Computed values

compound, space group, method, remark, magnetic moment [μB/atom]
CsAg2AuTe2, P1, rev-vdW-DF2, -, 0.0
CaInN, Cmcm, r²SCAN+rVV10, -, 0.0
Sc6NiSi3, P21/m, PBE, -, 0.0
RaCdSiTe4, I-4, HSE06+D3, -, 0.0
NaTmF4, P21/m, r²SCAN, 4f moments left out, 0.0
ordered Hf0.5Zr0.5Fe2, F-43m, PBE, -, 1.0
LiCaFeN2, C2/m, r²SCAN, -, 0.0
PbCuO2Br, P21/m, r²SCANh, -, 0.1
Cd2SnSe4, I-4, r²SCAN+rVV10, -, 0.0
Pd2GaAl2, P-3m1, PBEsol, -, 0.0
Sr3YbLu8O16, Pm, HSE06, -, 0.0
Li2Gd2GaGe, P-6m2, r²SCAN, -, 2.5
Cu10Te4S13, I-42m, r²SCAN, -, 0.0
NaLi2Cl3, Pnnm, r²SCAN, -, 0.0
K2Na3TlO4, Ibam, r²SCAN, -, 0.0
pyrite-type silicon diphosphide, Pa-3, r²SCAN, -, 0.0
K2CuTaSe4, Fddd, r²SCAN+rVV10, -, 0.0
RbK4BH4, Pmmn, PBEsol, -, 0.0
Li3LuO3, C2/c, HSEsol, -, 0.0
CsBeF3, Cmc21, r²SCAN, -, 0.0
LiTaH4, I41/amd, r²SCAN, -, 0.0
CaTeO3, P21/c, r²SCAN+rVV10, -, 0.0
As2O2Cl6, P21/c, r²SCAN+D4, -, 0.0
LaPuZn2, P4/mmm, r²SCAN, -, 0.0